We ran r2SCAN on CaZnOS (Pnma) and found that its nearest neighbours (Zn–O) is 1.91 Å, its nearest neighbours (Ca–O) is 2.27 Å and its nearest neighbours (Zn–S) is 2.38 Å.

When CuDyOSe (P4/nmm, #129) is calculated with r2SCAN, the electron Frohlich coupling is 0.943, the electron polaron binding is 32 meV, the electron polaron mass is 0.30 m_e, the hole Frohlich coupling is 1.85, the hole polaron binding is 64 meV and the hole polaron mass is 1.2 m_e.